Calculated properties

crystal; space group; method; unit cell volume [Å³]; number of formula units Z; volume per atom [Å³]
monoclinic Mo₃W₂Se₁₀; Cm; r²SCAN+D3(BJ); 615.2; 2; 20.51